First-principles data

SrMgAl4 intermetallic in No. 191 by HSE06 hybrid DFT → density of states within about 0.2 eV of the Fermi level 0.396 states/eV per atom
nickel gallium phosphide (Ni5GaP) in No. 123, +2% biaxial strain in the (100) plane, other dimensions held by r2SCAN meta-GGA → density of states within about 0.2 eV of the Fermi level 0.185 states/eV per atom, energy relative to the unstrained cell 12.36 meV/atom, mean in-plane stress, positive in tension 8.316 GPa
scandium silver germanide (ScAgGe2) in No. 129 by r2SCAN meta-GGA → density of states within about 0.2 eV of the Fermi level 0.438 states/eV per atom, shear modulus (Hill average) 45.11 GPa, Young's modulus (Hill average) 116.1 GPa, elastic constant C11 143.0 GPa, elastic constant C12 82.69 GPa, elastic constant C13 60.78 GPa
Sb3AlNAs3 in No. 8, on the lattice of In3AlNAs3 by HSEsol → density of states within about 0.2 eV of the Fermi level 0.277 states/eV per atom
Si4GeSn3 in No. 156, +1.6% biaxial strain in the (0001) plane, other dimensions held by N12 → density of states within about 0.2 eV of the Fermi level 0.032 states/eV per atom, energy relative to the unstrained cell 6.118 meV/atom, mean in-plane stress, positive in tension 2.492 GPa
Zr2ZnGa5 in Cmmm by HSE06 hybrid DFT → density of states within about 0.2 eV of the Fermi level 0.348 states/eV per atom
LaAg2Sn2 in I4/mmm, (100) surface, 4.5 Å film by r2SCAN meta-GGA (remark: doubtful) → density of states within about 0.2 eV of the Fermi level 0.334 states/eV per atom
Au3Ag4 in Immm, (010) surface, 8.2 Å film by HSE06 hybrid DFT → density of states within about 0.2 eV of the Fermi level 0.249 states/eV per atom
InGaNSb in P3m1, at 6 GPa by v2-sregTM → density of states within about 0.2 eV of the Fermi level 0.289 states/eV per atom
SrPdAg4 in F-43m by r2SCAN meta-GGA → density of states within about 0.2 eV of the Fermi level 0.227 states/eV per atom, Drude plasma energy (mean over directions) 4.915 eV, resistivity times mean free path, ρλ (mean over directions) 17.80 10⁻¹⁶ Ω m²
(11-20) Ta2BP surface in No. 194, 6.6 Å film by DFT (PBEsol) → density of states within about 0.2 eV of the Fermi level 0.606 states/eV per atom
Sc2AlCo3 intermetallic in No. 166, on the lattice of Sc2FeCo3 by TM → density of states within about 0.2 eV of the Fermi level 1.311 states/eV per atom
lanthanum aluminum sulfide (La3AlS) in No. 221, on the lattice of La3ScS by WC → density of states within about 0.2 eV of the Fermi level 0.687 states/eV per atom
nickel copper germanide (Ni2Cu2Ge) in No. 164, on the lattice of Ni2Zn2Ge by MS2 → density of states within about 0.2 eV of the Fermi level 0.576 states/eV per atom
ScZrIn6 intermetallic in No. 123 by optB88-vdW → density of states within about 0.2 eV of the Fermi level 0.402 states/eV per atom
LaIr3Pt2 intermetallic in No. 191, on the lattice of LaIr3Ni2 by HSE06 hybrid DFT → density of states within about 0.2 eV of the Fermi level 0.542 states/eV per atom
IrCoCuAl intermetallic in No. 216 by SOGGA11 → density of states within about 0.2 eV of the Fermi level 1.145 states/eV per atom, mean Fermi velocity 2.460 10⁵ m/s, spin polarisation near the Fermi level -65.88 %, shear modulus (Hill average) 67.77 GPa, Young's modulus (Hill average) 181.3 GPa, elastic constant C11 223.8 GPa
NiZn3 intermetallic in No. 139 by r2SCAN meta-GGA → density of states within about 0.2 eV of the Fermi level 0.268 states/eV per atom, mean Fermi velocity 8.299 10⁵ m/s, Drude plasma energy (mean over directions) 6.392 eV, Drude plasma energy (in the basal plane) 6.976 eV, Drude plasma energy (along c) 5.026 eV, resistivity times mean free path, ρλ (mean over directions) 10.65 10⁻¹⁶ Ω m²
RuCrSb2 in Pmc21 by HSE06 hybrid DFT → density of states within about 0.2 eV of the Fermi level 0.180 states/eV per atom, spin polarisation near the Fermi level -16.38 %, largest spin moment on one atom 3.389 μB
MoGaOF2 in No. 123 by r2SCAN meta-GGA → density of states within about 0.2 eV of the Fermi level 0.541 states/eV per atom, spin polarisation near the Fermi level -41.73 %
MgAsTe in No. 31 by HISS → density of states within about 0.2 eV of the Fermi level 0.306 states/eV per atom
W6Ni7 intermetallic in No. 166, (10-11)-oriented surface, 4.0 Å film by vdW-DF3-opt1 → density of states within about 0.2 eV of the Fermi level 1.161 states/eV per atom
Ti2Te in P63/mmc by DFT (PBEsol) → density of states within about 0.2 eV of the Fermi level 0.644 states/eV per atom, shear modulus (Hill average) 61.76 GPa, Young's modulus (Hill average) 154.6 GPa, elastic constant C11 156.6 GPa, elastic constant C12 55.77 GPa, elastic constant C13 76.95 GPa
TaTiSi2As2 in No. 99 by MS-PBEl → density of states within about 0.2 eV of the Fermi level 0.254 states/eV per atom